Computed values

Q: What does DFT-r2SCAN give for Pd3Au7 in P-6?
A: The volume of the conventional unit cell is 1172 Å³ and the number of atoms in the cell is 70.

Q: What does DFT-r2SCAN give for cadmium metagermanate in C2/c?
A: The volume of the conventional unit cell is 520.9 Å³ and the number of formula units Z is 8.

Q: What does r2SCAN+rVV10 give for KClF in I4/mmm?
A: The volume of the conventional unit cell (12 atoms) is 254.2 Å³ and the volume per atom is 21.18 Å³.

Q: What does DFT-PBEsol give for CsIO3 in R3m?
A: The volume of the conventional unit cell (hexagonal axes, 15 atoms) is 295.0 Å³.